First-principles data

| Crystal | Symmetry | Method | Result |
|---|---|---|---|
| orthorhombic Ce1 S4 Sb1 Tl2 | Imma, no. 74 | r2SCAN+rVV10 | net spin moment 0.00 Bohr magnetons per atom |
| tetragonal Ca2 F7 Rb3 | I4/mmm, no. 139 | r2SCAN meta-GGA | electron band mass 0.57 mₑ |